Simulation summary

DFT (r2SCAN) predicts that LaRhPdAl2 (P4/nmm) has a ρλ along the worst axis of 28.7 ×10⁻¹⁶ Ω m².
DFT (r2SCAN) gives In1 Zr3 (No. 221) an imaginary part of the dielectric constant due to interband transitions at 0.5 eV of 64, an imaginary part of the dielectric constant due to interband transitions at 0.75 eV of 66, an imaginary part of the dielectric constant due to interband transitions at 1 eV of 50, an imaginary part of the dielectric constant due to interband transitions at 1.25 eV of 40, an imaginary part of the dielectric constant due to interband transitions at 1.5 eV of 30 and an imaginary part of the dielectric constant due to interband transitions at 2 eV of 21.